TaZrTe4 in P2/m
functional: rVV10
cell volume (Z = 1): 177.3 Å³
volume per atom: 29.55 Å³